Calculations on BaYPd$_{2}$P$_{2}$ in P-3m1, No. 164 with r²SCAN yield a formation energy relative to the convex hull of 0.0 meV/atom, a crystal binding energy relative to isolated atoms of 4.78 eV per atom, an electronic density of states at the Fermi level N(E$_{F}$) of 0.22 per eV per atom, a bare electronic specific heat coefficient γ of 3.18 mJ/(mol K²) and a density of 6.45 g cm⁻³.

Calculations on Ba$_{3}$Ag$_{2}$Zn$_{2}$P$_{4}$ in P-3m1, No. 164 with r2SCAN+rVV10 yield a formation energy relative to the convex hull of 55 meV/atom, a crystal binding energy relative to isolated atoms of 3.60 eV per atom, an electronic density of states at the Fermi level N(E$_{F}$) of 0.03 per eV per atom, a bare electronic specific heat coefficient γ of 0.8 mJ/(mol K²) and a density of 5.50 g cm⁻³.